DFT results

CuYOSe [P4/nmm, #129] by PET-OMat-S (machine-learned potential) -> wavenumber of the lowest-lying optical phonon at the Brillouin zone centre (negative if imaginary) 54.16 cm-1
InBiAu [F-43m, #216] by DFT (LDA) -> wavenumber of the lowest-lying optical phonon at the Brillouin zone centre (negative if imaginary) 92.26 cm-1
L12 TiCo3 [Pm-3m], +2.4% biaxial strain in the (110) plane by MEAM (force field) -> wavenumber of the lowest-lying optical phonon at the Brillouin zone centre (negative if imaginary) 161.2 cm-1
Zr<sub>2</sub>CO [P4/mmm, #123] by MACE-MPA-0 (machine-learned potential) -> wavenumber of the lowest-lying optical phonon at the Brillouin zone centre (negative if imaginary) 148.5 cm-1
Heusler Co<sub>2</sub>MnSi, +4.5% biaxial strain in the (110) plane, other dimensions held by DFT-HSE06 -> wavenumber of the lowest-lying optical phonon at the Brillouin zone centre (negative if imaginary) 208.9 cm-1
L12 Pt<sub>3</sub>Co, +3% biaxial strain in the (001) plane by MEAM (force field) -> wavenumber of the lowest-lying optical phonon at the Brillouin zone centre (negative if imaginary) 140.2 cm-1
Cd<sub>2</sub>MgS<sub>3</sub> [P3m1, #156] by DFT-PBEsol -> wavenumber of the lowest-lying optical phonon at the Brillouin zone centre (negative if imaginary) 27.69 cm-1, mean electronic dielectric constant ε<sub>∞</sub> 5.443, orientationally averaged refractive index in the long-wavelength limit 2.333
MoP [P-6m2, #187], +3% biaxial strain in the (11-20) plane by HSE03 -> wavenumber of the lowest-lying optical phonon at the Brillouin zone centre (negative if imaginary) 377.9 cm-1
SnZnBaSi<sub>2</sub> [I-4m2, #119] by DFT-PBEsol -> wavenumber of the lowest-lying optical phonon at the Brillouin zone centre (negative if imaginary) 91.14 cm-1, basal-plane resistivity due to electron-phonon scattering at 300 K 26.41 uOhm cm, phonon-limited resistivity along the c axis at 300 K 281.6 uOhm cm, total EPC strength λ 0.801, electronic mean free path ℓ at 300 K 5.152 nm
In2Ga4As3Sb3 [P3m1] by PET-OMat-S+D3(BJ) (machine-learned potential) -> wavenumber of the lowest-lying optical phonon at the Brillouin zone centre (negative if imaginary) 25.92 cm-1, orientation-averaged phonon thermal conductivity at 300 K 11.43 W/m·K, lattice contribution to the thermal conductivity normal to the c axis at 300 K 12.63 W/m·K, κ<sub>L</sub> along the c axis at 300 K 9.023 W/m·K, isotopically pure lattice thermal conductivity κ<sub>pure</sub> at 300 K, averaged over x, y and z 11.53 W/m·K
Y<sub>2</sub>LuN<sub>3</sub> [Imm2, #44] by DFT-HSE06 -> wavenumber of the lowest-lying optical phonon at the Brillouin zone centre (negative if imaginary) 119.6 cm-1
Al<sub>2</sub>IBr [C2/m, #12] by PET-OMat-S+D3(BJ) (machine-learned potential) -> wavenumber of the lowest-lying optical phonon at the Brillouin zone centre (negative if imaginary) 21.33 cm-1
In<sub>2</sub>BNP<sub>2</sub> [Cm, #8] by PET-MAD-S 1.6 (machine-learned potential) -> wavenumber of the lowest-lying optical phonon at the Brillouin zone centre (negative if imaginary) 86.13 cm-1
BaSiSe<sub>3</sub> [C2/m, #12] by SevenNet-0+D3(BJ) (machine-learned potential) -> wavenumber of the lowest-lying optical phonon at the Brillouin zone centre (negative if imaginary) 34.64 cm-1
Ag<sub>4</sub>NaBr<sub>5</sub> [I4/mmm, #139], -0.8% biaxial strain in the (001) plane by DFT-PBEsol -> wavenumber of the lowest-lying optical phonon at the Brillouin zone centre (negative if imaginary) 19.35 cm-1
scheelite VLuO<sub>4</sub>, at 20 GPa by HSE12s -> wavenumber of the lowest-lying optical phonon at the Brillouin zone centre (negative if imaginary) 131.3 cm-1